Simulation summary

Task: estimate the r²SCAN result for Pd6Ga2B in Fm-3m.
Answer: interband ε2 (3 eV) 9.9 and interband ε2 (5 eV) 7.2

Q: What does r²SCAN give for SnIn2Ca5 in I4/mcm, #140?
A: The interband ε2 (0.5 eV) is 38, the interband ε2 (0.75 eV) is 26, the interband ε2 (1 eV) is 16, the interband ε2 (1.25 eV) is 17, the interband ε2 (1.5 eV) is 20 and the interband ε2 (2 eV) is 16.

Q: What does r²SCAN give for SnPdMg2 in Pmmn, #59?
A: The formation energy is -0.41 eV/atom.

Q: What does r²SCAN give for In3AgMg12 in P4/mmm, #123?
A: The width of hyperbolic range is 0.00 eV and the mean interband ε2 from 800 to 2500 nm is 60.